DFT results

| formula | symmetry | functional | result | lab value |
|---|---|---|---|---|
| CaRuO₃ | R-3c | r2SCAN | Curie temperature TC 499 K; TMF 702 K; Weiss temperature θW 702 K; energy span of the magnon dispersion 384 meV | CaRuO3 (perovskite, Pnma): Curie-Weiss temperature = -125 K (magnetic susceptibility) |
| skutterudite EuFe₄P₁₂ | - | r2SCAN+U | Curie temperature TC 204 K; TMF 257 K; energy span of the magnon dispersion 274 meV | Curie temperature = 100 K (filled skutterudite, approximate value) |
| Y12Co6Si | Im-3 | r2SCAN | Curie temperature TC 193 K; TMF 345 K; Weiss temperature θW 345 K | - |
| MnFeO(BO3) | Pnma | r2SCAN+U | Curie temperature TC 136 K; TMF 298 K; Weiss temperature θW -447 K; energy span of the magnon dispersion 38 meV | - |